Simulation summary

Q: What does r2SCAN with HSE06 band edges give for a vacant silver site in tetragonal Ag$_2$GaBS$_4$ in I$\bar{4}$ (Wyckoff position 2c at (0, 0.5, 0.25), growth conditions giving the defect its lowest formation energy)?
A: The formation energy with Fermi level in mid gap is -0.15 eV.

Task: estimate the r2SCAN+rVV10 with HSE06 band edges result for a fluorine-for-selenium substitution in rhombohedral Sr$_4$Se$_3$S in R$\bar{3}$m (Wyckoff position 6c at (0, 0, 0.25), growth conditions giving the defect its lowest formation energy) (remark: further charges may be stable).
Answer: formation energy with Fermi level in mid gap -0.11 eV

Q: What does r2SCAN with HSE06 band edges give for N on S's site in Li2CdSnS4 in Pmn21 (site 2a at 0 0.68 0.63, in the growth that favours it most)?
A: The formation energy with Fermi level in mid gap is 3.32 eV.

Task: estimate the r2SCAN+rVV10 with HSE06 band edges result for a sulfur antisite on the indium site in tetragonal In$_2$Se$_2$S in I4$_1$md (optimal growth conditions for forming the defect) (remark: From another starting structure this defect rearranged the whole cell, so a lower form exists, its energies are upper limits, and its levels may be wrong).
Answer: formation energy with Fermi level in mid gap 1.62 eV

Q: What does r2SCAN with HSE06 band edges give for a native selenium interstitial in zinc-blende beryllium selenide in F$\bar{4}$3m (optimal growth conditions for forming the defect)?
A: The formation energy with Fermi level in mid gap is 4.08 eV.

Task: estimate the r2SCAN with HSE06 band edges result for a hydrogen interstitial in monoclinic MgTa$_2$Ir$_3$Sb$_3$ in Cc (optimal growth conditions for forming the defect).
Answer: formation energy with Fermi level in mid gap 1.60 eV

Task: estimate the r2SCAN with HSE06 band edges result for a vacant tellurium site in tetragonal Sr$_2$TeF$_2$ in I4/mmm (optimal growth conditions for forming the defect) (remark: further charges may be stable).
Answer: formation energy with Fermi level in mid gap -0.20 eV

Task: estimate the r2SCAN with HSE06 band edges result for a zinc-for-lithium substitution in cubic Li$_2$MgSi in P$\bar{4}$3m (Wyckoff site 1a, (x, y, z) = (0, 0, 0), atomic chemical potentials minimizing the defect formation energy).
Answer: formation energy with Fermi level in mid gap 0.63 eV